Simulation summary

[r2SCAN meta-GGA] high-pressure cubic palladium(II) fluoride: average QTAIM atomic volume of Pd = 14.4 Å^3, average QTAIM atomic volume of F = 11.7 Å^3